compound; symmetry; lab value; functional; bulk modulus [GPa]
3C-carborundum; No. 216; bulk modulus = 225 GPa (β (3C), 298 K, from elastic constants); PBE+D3; 222
Ag2ZnPbTe4; I-42m; -; PBEsol; 45